DFT results

Pr4Mg7Ge6 (C2/m) by r2SCAN -> elastic constant (C46) -4.0 GPa